Calculated properties

[r2SCAN] Cd2Ge3O8 [C2/m]: shear modulus μ = 55.7 GPa, Young's modulus E = 150 GPa, transverse contraction ratio = 0.35, density ρ = 6.41 g/cm³, incompressibility K = 163 GPa, A^U = 2.1